Crystal & Symmetry & Case & Functional & Remark & Result \\
\hline
CsNaH2 & P4/nmm & - & DFT-HSE06 & - & calculated band gap 3.69 eV \\
AgSn2TeS3 & R-3m & holes & HSE06 + SOC & - & thermoelectric power (TEP) at 600 K with doping of 1e+18 per cubic centimetre 156 μV/K; thermoelectric power (TEP) at 600 K with doping of 1e+19 per cubic centimetre 452 μV/K; thermoelectric power (TEP) at 600 K with doping of 1e+20 per cubic centimetre 275 μV/K; thermoelectric power (TEP) at 600 K with doping of 1e+21 per cubic centimetre 90 μV/K \\
Cs$_{3}$LiTi$_{7}$O$_{16}$ & P1 & H interstitial & r2SCAN with HSE06 band edges & - & zero-phonon line for hole capture in charge state 0 3.75 eV; Franck–Condon relaxation energy on hole trapping by the 0 charge state 0.89 eV; average vibrational quantum for hole capture by a center of charge 0 85 meV; lower limit on the Huang–Rhys factor for hole capture by a center of charge 0 10.5; classical activation barrier to radiationless hole capture at a centre of charge 0 2.31 eV; luminescence band maximum for radiative capture of a hole by the defect with charge 0 2.86 eV \\
Ba$_{2}$SmMoO$_{6}$ & P$\bar{1}$ & - & r2SCAN+U & - & hole mass 5° off [1$\bar{1}$0] 3.4 mₑ; m$_{h}$ at 8° to the (001) plane normal 3.7 mₑ; hole mass 6° off [110] 32 mₑ \\
MoNi$_{2}$Pt & Pnma & - & DFT-r2SCAN & - & real part of the dielectric function at 633 nm 6.5; imaginary dielectric function ε$_{2}$(633 nm) 48 \\
RhGe$_{2}$ & I4/mcm & - & HISS & without LO-TO splitting & maximum zone-center phonon frequency (no LO-TO splitting) 295 cm-1 \\
KS$_{4}$ & C2 & - & r2SCAN+rVV10 & - & average surface energy of the equilibrium crystal shape 0.17 J/m²; dominant facet family's share of the equilibrium crystal shape (ECS) area 36 %; ECS flatness 1.15; E$_{f}$ of a 5 nm nanoparticle -0.435 eV atom⁻¹ \\
Sr4Zn3Sb8 & I-42m & - & r2SCAN+rVV10 & - & plasma frequency 4.21 eV; rms band velocity at the Fermi level 6.21 ×10⁵ m/s; ρ·λ 22.3 ×10⁻¹⁶ Ω m²; smallest principal plasma frequency 0.90 eV; largest principal value of ω$_{p}$ 5.12 eV; product of bulk resistivity and mean free path (ρ$_{0λ}$) along the optimal axis 15.5 ×10⁻¹⁶ Ω m² \\